First-principles data

[r²SCAN+rVV10 shifted to the HSE06 gap] AmCl6Cu [C2/m, monoclinic]: long-wavelength refractive index = 2.32, electronic contribution to the dielectric constant = 5.36, index of refraction at 589 nm = 3.53, birefringence Δn at long wavelengths = 0.640, Δn at 589 nm = 2.600, direct absorption onset at α = 1 μm⁻¹ = 1.81 eV
[r²SCAN+rVV10 shifted to the HSE06 gap] C7H4CdN4O3 [P2_1/c, monoclinic]: long-wavelength refractive index = 1.82, electronic contribution to the dielectric constant = 3.30, index of refraction at 589 nm = 1.87, birefringence Δn at long wavelengths = 0.387, Δn at 589 nm = 0.437, Abbe value = 23
[r²SCAN+rVV10 shifted to the HSE06 gap] Cu2Rb2Se4U [C2/m, monoclinic]: long-wavelength refractive index = 2.48, electronic contribution to the dielectric constant = 6.14, index of refraction at 589 nm = 2.91, birefringence Δn at long wavelengths = 0.333, Δn at 589 nm = 0.770, direct absorption onset at α = 1 μm⁻¹ = 2.03 eV
[r²SCAN+rVV10 shifted to the HSE06 gap] KMnNpTe3 [P21/m]: long-wavelength refractive index = 2.56, electronic contribution to the dielectric constant = 6.53, index of refraction at 589 nm = 3.11, birefringence Δn at long wavelengths = 0.366, Δn at 589 nm = 1.192, direct absorption onset at α = 1 μm⁻¹ = 1.96 eV
[r²SCAN shifted to the HSE06 gap] Cs2O3Pb [Cmcm, orthorhombic]: long-wavelength refractive index = 1.93, electronic contribution to the dielectric constant = 3.74, index of refraction at 589 nm = 2.02, birefringence Δn at long wavelengths = 0.029, Δn at 589 nm = 0.043, Abbe value = 13
[r²SCAN shifted to the HSE06 gap] Ca3N6Nd2Pu [C2/m, monoclinic]: long-wavelength refractive index = 2.79, electronic contribution to the dielectric constant = 7.77, index of refraction at 589 nm = 3.00, birefringence Δn at long wavelengths = 0.258, Δn at 589 nm = 0.329, direct absorption onset at α = 1 μm⁻¹ = 1.57 eV
[r²SCAN+rVV10 shifted to the HSE06 gap] SnGe2Se2S [Cmc21]: long-wavelength refractive index = 2.81, electronic contribution to the dielectric constant = 7.91, index of refraction at 589 nm = 3.39, birefringence Δn at long wavelengths = 0.388, Δn at 589 nm = 0.712, direct absorption onset at α = 1 μm⁻¹ = 2.04 eV
[r²SCAN+rVV10 shifted to the HSE06 gap] C10H13BrO4S [P-1, triclinic]: long-wavelength refractive index = 1.70, electronic contribution to the dielectric constant = 2.88, index of refraction at 589 nm = 1.72, birefringence Δn at long wavelengths = 0.082, Δn at 589 nm = 0.095, Abbe value = 41
[r²SCAN shifted to the HSE06 gap] ordered Mg0.5Cd0.5S [Pmn2_1, orthorhombic]: long-wavelength refractive index = 2.26, electronic contribution to the dielectric constant = 5.09, index of refraction at 589 nm = 2.37, birefringence Δn at long wavelengths = 0.082, Δn at 589 nm = 0.100, Abbe value = 14
[r²SCAN shifted to the HSE06 gap with spin–orbit coupling] CdO12Tl4U3 [Im-3m, cubic]: long-wavelength refractive index = 2.32, electronic contribution to the dielectric constant = 5.36, index of refraction at 589 nm = 2.42, Abbe value = 15, direct absorption onset at α = 1 μm⁻¹ = 3.09 eV, calculated onset–gap separation (E_onset − E_gap) = 0.42 eV
[r²SCAN+rVV10 shifted to the HSE06 gap] BiClPo [P3m1, trigonal]: long-wavelength refractive index = 3.26, electronic contribution to the dielectric constant = 10.6, index of refraction at 589 nm = 4.08, birefringence Δn at long wavelengths = 0.371, Δn at 589 nm = 0.780, direct absorption onset at α = 1 μm⁻¹ = 1.66 eV
[r²SCAN shifted to the HSE06 gap] Br2Li4S [P4_122, tetragonal]: long-wavelength refractive index = 1.74, electronic contribution to the dielectric constant = 3.03, index of refraction at 589 nm = 1.78, birefringence Δn at long wavelengths = 0.001, Δn at 589 nm = 0.000, Abbe value = 31
[r²SCAN shifted to the HSE06 gap with spin–orbit coupling] AcBi2Rb3Se6 [C2/m, monoclinic]: long-wavelength refractive index = 2.73, electronic contribution to the dielectric constant = 7.44, index of refraction at 589 nm = 3.40, birefringence Δn at long wavelengths = 0.238, Δn at 589 nm = 0.573, direct absorption onset at α = 1 μm⁻¹ = 2.19 eV
[r²SCAN shifted to the HSE06 gap] scheelite-type MoO4Sr: long-wavelength refractive index = 1.98, electronic contribution to the dielectric constant = 3.91, index of refraction at 589 nm = 2.02, birefringence Δn at long wavelengths = 0.044, Δn at 589 nm = 0.047, Abbe value = 31; vs experiment: refractive index 1.91 (at 589 nm)
[r²SCAN shifted to the HSE06 gap] Ho3SbO3 [C2/m]: long-wavelength refractive index = 2.83, electronic contribution to the dielectric constant = 8.02, index of refraction at 589 nm = 3.07, birefringence Δn at long wavelengths = 0.598, Δn at 589 nm = 0.531, direct absorption onset at α = 1 μm⁻¹ = 1.61 eV
[r²SCAN+U+rVV10 shifted to the HSE06 gap] Cl9Rb3Ti2 [Cmc2_1, orthorhombic]: long-wavelength refractive index = 1.77, electronic contribution to the dielectric constant = 3.15, index of refraction at 589 nm = 1.82, birefringence Δn at long wavelengths = 0.025, Δn at 589 nm = 0.046, direct absorption onset at α = 1 μm⁻¹ = 2.64 eV